Computed values

1. ordered Zr0.5Ti0.5N (space group R-3m): HSE06 calculated electronic band gap 0.00 eV
2. ordered K0.5Na0.5MnCl3 (space group C2/c): r²SCAN+U+rVV10 calculated electronic band gap 4.71 eV
3. AgSn2 (space group Fm-3m), -0.8% biaxial strain in the (111) plane: HSE06 calculated electronic band gap 0.00 eV
4. Ca2Rh (space group Fm-3m), (111) face, film thickness 3.9 Å: HSE06 calculated electronic band gap 0.00 eV
5. Ca2AgWO6 (space group P21/c): HSE06 calculated electronic band gap 1.53 eV
6. thorium pyrophosphate (space group P21): HSE06 calculated electronic band gap 7.30 eV
7. Al8P4As3Sb (space group P3m1), -1.5% uniaxial strain along [11-20]: WC (remark: doubtful: the gap is so narrow that the bands may be crossed or inverted) calculated electronic band gap 0.09 eV
8. Au10CoNi (space group I4/mmm): PBEsol+DMFT (remark: not the ground state) calculated electronic band gap 0.00 eV